formula & space group & method & remark & result \\
\hline
Pb$_4$GeSe$_3$Te$_2$ & R3m & PBEsol & - & conventional cell volume (hexagonal axes) 863.8 Å³; number of atoms in the cell 30 \\
Zr$_3$CuP & Cmcm & HSE06 & - & conventional cell volume (Z = 4) 391.6 Å³ \\
RuCd2H6 & R-3 & r²SCANh & - & conventional cell volume (hexagonal axes) 248.9 Å³; number of atoms in the cell 27 \\
Hf3Si3C4Ge2 & P3m1 & rev-vdW-DF2 & - & conventional cell volume (Z = 1) 187.5 Å³ \\
Y$_4$LaAl$_5$ & P4/mmm & HSE06 & - & conventional cell volume (10 atoms) 241.0 Å³ \\
Dy$_5$Bi$_4$Te & I4/m & r²SCAN+rVV10 & - & conventional cell volume (Z = 2) 606.2 Å³; volume per atom 30.31 Å³ \\
Zn3O2S & Imm2 & LDA & - & conventional cell volume 161.5 Å³; number of formula units Z 2 \\
SrPbAlTaO$_6$ & F$\bar{4}$3m & vdW-DF2 & - & conventional cell volume 512.2 Å³; number of formula units Z 4; volume per atom 12.80 Å³ \\
Ag$_6$AuSc$_5$(SeO$_4$)$_{12}$ & C2/m & r2SCAN & - & conventional cell volume 2114 Å³; number of atoms in the cell 144 \\
Fe$_4$OF$_7$ & Cm & r²SCAN+U & - & conventional cell volume 577.4 Å³; number of atoms in the cell 48 \\
CaAl$_2$PbO$_6$ & P4/mmm & MACE-MPA-0 (machine-learned potential) & - & conventional cell volume 110.4 Å³; number of atoms in the cell 10 \\
La$_3$Ni$_3$Si$_2$ & Pnma & r2SCAN & - & conventional cell volume 649.3 Å³; number of formula units Z 4 \\
Sr$_2$MgZn$_2$O$_5$ & C2/m & r2SCAN & - & conventional cell volume 252.4 Å³; number of atoms in the cell 20 \\
HfMn & P-6m2 & MACE-MPA-0 (machine-learned potential) & not the ground state; doubtful: it relaxed to a cell whose proportions differ from the given one's by over 8% & conventional cell volume (Z = 1) 33.01 Å³; volume per atom 16.51 Å³ \\
MnTaTe & F$\bar{4}$3m & r2SCAN & - & conventional cell volume (12 atoms) 209.6 Å³ \\
Mg$_2$TiO$_4$ & Imma & HSE06 & - & conventional cell volume (Z = 8) 597.2 Å³ \\
Ag$_2$CdSiS$_4$ & I$\bar{4}$2m & HSE06 & - & conventional cell volume 359.8 Å³; number of formula units Z 2 \\
MgPt$_4$NiPd$_3$ & Fmm2 & PBEsol & - & conventional cell volume 517.5 Å³; number of formula units Z 4; volume per atom 14.38 Å³ \\
ScGa2BP4 & Pm & PET-OMat-S (machine-learned potential) & - & conventional cell volume 156.2 Å³; number of atoms in the cell 8 \\
InAl$_3$P$_2$As$_2$ & Pm & PBE+D3(BJ) & - & conventional cell volume 182.5 Å³; number of formula units Z 1 \\
Si$_2$PN & P2/m & HSE06 & - & conventional cell volume 130.1 Å³; number of formula units Z 2 \\
Ga$_6$AsP$_5$ & C222 & PBEsol & - & conventional cell volume (Z = 2) 491.6 Å³ \\
Ti$_2$NbMo$_3$ & Cmmm & MACE-MPA-0 (machine-learned potential) & - & conventional cell volume (12 atoms) 195.5 Å³; volume per atom 16.29 Å³ \\
spinel Y2CdTe4 & Fd-3m & r²SCAN+rVV10 & - & conventional cell volume (56 atoms) 1966 Å³; volume per atom 35.11 Å³ \\
Mg$_3$ZnIn$_4$As$_4$Se$_4$ & R3m & PBEsol & - & conventional cell volume (hexagonal axes) 1293 Å³; number of formula units Z 3; volume per atom 26.94 Å³ \\
Al$_2$PSb & Pmm2 & PET-OMat-S (machine-learned potential) & - & conventional cell volume 301.2 Å³; number of formula units Z 3 \\
Zr6Ru7Al16 & Fm-3m & r2SCAN & - & conventional cell volume 1857 Å³; number of atoms in the cell 116 \\
Pd6Cu3In & P21/m & r2SCAN & - & conventional cell volume (20 atoms) 288.0 Å³ \\
ZrMoO$_4$ & I4$_1$/amd & r2SCAN & - & conventional cell volume 251.5 Å³; number of atoms in the cell 24; volume per atom 10.48 Å³ \\
Mn$_3$Ge & P6$_3$/mmc & SevenNet-l3i5 (machine-learned potential) & - & conventional cell volume (8 atoms) 96.75 Å³; volume per atom 12.09 Å³ \\
HfZrMoIr & F$\bar{4}$3m & r²SCAN+SOC & - & conventional cell volume (16 atoms) 282.6 Å³ \\
Pt6SnPb5 & R32 & OFR2 & - & conventional cell volume (hexagonal axes) 778.5 Å³; number of atoms in the cell 36 \\